Calculated properties

## At2Br [No. 5]
r2SCAN+rVV10 shifted to the HSE06 gap results
calculated energy difference ΔE (absorption onset minus band gap): 0.09 eV
absorption threshold for vertical transitions at α = 10 μm⁻¹: 1.98 eV
coefficient of direct absorption for 589 nm light: 23 per μm
photovoltaic efficiency limit of a 0.5 μm film from direct optical transitions: 28.0 %

## AsGa5PSb3 [No. 160], (10-10)-plane biaxial strain: +0.8%
PET-OMAD-S (machine-learned potential) results
energy difference ΔE with respect to the unstrained lattice: 1.080 meV per atom
half-trace of the in-plane stress tensor (compression negative): 0.848 GPa

## As2CuGa3Te2 [No. 115], hole carriers
r2SCAN + SOC results
remark: The undoped crystal's own electrons and holes change the coefficient by 10 μV/K or more up to 10¹⁹ per cm³ at 600 K and up to 10¹⁹ at 900 K, and the second set's often at heavier doping and lower temperature too. Those values, of which some even have their sign reversed, hang on the gap, and on giving electrons and holes the same relaxation time. r2SCAN usually makes a gap too narrow. HSE06 gives these bands a gap of 0.80 eV
maximum power factor per unit relaxation time (PF/τ) for Seebeck magnitudes ≥ 100 μV/K at room temperature: 6.8 ×10¹⁰ W/(m K² s)
maximum power factor per unit relaxation time (PF/τ) for Seebeck magnitudes ≥ 100 μV/K at 600 K: 33 ×10¹⁰ W/(m K² s)

## ScMgAuGa [F-43m]
r²SCAN results
real part of the dielectric function at 633 nm: -1.2
ε2 at 633 nm: 14

## BaAgAl6 [P4/mmm]
r²SCAN results
imaginary part of the interband dielectric function at 3 eV: 22
imaginary part of the interband dielectric function at 5 eV: 3.5

## AuF6Sr [No. 2]
r²SCAN results
modulus of rigidity: 24.3 GPa
Young modulus: 62.2 GPa
Poisson ratio (ν): 0.28
mass density: 6.24 g/cm³
bulk modulus under hydrostatic loading: 43.5 GPa
elastic anisotropy (universal index): 1.9

## AuHf [No. 129]
r²SCAN results
imaginary part of the interband dielectric function at 0.5 eV: 6.0
imaginary part of the interband dielectric function at 0.75 eV: 7.3
imaginary part of the interband dielectric function at 1 eV: 19
imaginary part of the interband dielectric function at 1.25 eV: 18
imaginary part of the interband dielectric function at 1.5 eV: 19
imaginary part of the interband dielectric function at 2 eV: 18

## MnNb4Ru5 [No. 12]
r²SCAN results
formation energy from the elements: -0.21 eV atom⁻¹

## Cl6HgW [No. 12]
r2SCAN+U+rVV10 results
principal EFG component Vzz at the W site: 43.3 ×10²¹ V/m²

## C6H21Cl3N2 [No. 4]
r2SCAN+rVV10 results
me* (DOS): 0.88 m_0
conduction band effective density of states Nc at room temperature: 2.1e+19 per cm³
energy separation between the two lowest conduction bands: 0.26 eV
effective mass (holes): 13 m_0
m*_DOS,h: 9.9 m_0
effective density of states at the valence band edge at room temperature: 7.9e+20 per cm³

## Ag3AlF8 [No. 1]
r²SCAN results
mass density: 4.41 g/cm³

## C10H4ClNO2S2 [Pnma]
HSE06 results
calculated energy band gap: 1.68 eV

## Y5IrCu4 [P4/mmm]
r²SCAN results
ħω_p: 4.46 eV
r.m.s. Fermi speed: 4.92 ×10⁵ m/s
product of electrical resistivity ρ and carrier mean free path λ: 13.0 ×10⁻¹⁶ Ω m²
smallest principal plasma frequency: 3.72 eV
ωp,max: 4.79 eV
ρλ product along the best axis: 11.0 ×10⁻¹⁶ Ω m²

## LaOSbZn [No. 129], Te substitutional on Sb, in the growth regime where the defect forms most readily
r2SCAN with HSE06 band edges results
E_form (EF at midgap): 0.68 eV

## Cu2O4Zn [No. 88], 300 K
r²SCAN results
phonon thermal conductivity: 9.0 W/mK
isotopically pure κph: 9.1 W/mK
κL at 100 nm grain size: 5.6 W/mK
thermal diffusivity α (lattice only): 2.9 mm²/s
heat capacity at constant volume (Cv): 3.11 MJ/(m³ K)
anharmonic phonon line width in % of frequency (heat-capacity-weighted average): 1.3

## Cu2O [Pn-3m], N on O's site
HSE06 results
(0/+) CTL above the VBM: 0.04 eV
donor ionization energy (0/+): 1.99 eV
acceptor ionization energy (−/0): 0.62 eV
(−/0) CTL below the CBM: 1.41 eV